Computed values

Formula; Space group; Method; Result
CaCoAs; P4/nmm; r2SCAN; "mean Bader charge (Ca) 1.33 e; mean Bader charge (Co) 0.08 e; mean Bader charge (As) -1.41 e"
Ca3Si2N2; P2_1/m; r2SCAN; "mean Bader charge (Ca) 1.44 e; mean Bader charge (Si) 0.03 e; mean Bader charge (N) -2.18 e"
Hf3Ga2Sb; Pbcm; r2SCAN; "mean Bader charge (Hf) 1.24 e; mean Bader charge (Ga) -1.08 e; mean Bader charge (Sb) -1.56 e"
La6Pt2Se3S; C2/m; r2SCAN+rVV10; "mean Bader charge (La) 1.60 e; mean Bader charge (Pt) -1.91 e; mean Bader charge (Se) -1.42 e; mean Bader charge (S) -1.52 e"